At the hybrid DFT (HSE06) level, Zr(La) in orthorhombic LaYO3 (remark: further charges may be stable) shows a transition level above valence band (+1/-1) of 4.94 eV, a transition level below conduction band (+1/-1) of 1.39 eV, a transition level above valence band (-1/-2) of 5.21 eV, a transition level below conduction band (-1/-2) of 1.12 eV, a transition level above valence band (-2/-3) of 5.46 eV and a transition level below conduction band (-2/-3) of 0.88 eV.
At the r2SCAN with HSE06 band edges level, Nd(Hg) in Cu2HgIn2S5 [Cm, no. 8] (remark: 4f levels left out) shows a transition level above valence band (+1/0) of 0.74 eV and a transition level below conduction band (+1/0) of 0.01 eV.
According to hybrid DFT (HSE06), F(Se) in ordered W0.875Mo0.125Se2 [P-6m2, no. 187] (Wyckoff position 6n (0.5, 0.5, 0.37)) has a transition level above valence band (+1/0) of 0.51 eV and a transition level below conduction band (+1/0) of 0.97 eV.
At the hybrid DFT (HSE06) level, V(O) in CaZrGeO5 [P-1, no. 2] (Wyckoff 2i, at 0.07 0.66 0.87 in direct coordinates) (remark: further charges may be stable) shows a transition level above valence band (+2/0) of 2.83 eV and a transition level below conduction band (+2/0) of 2.83 eV.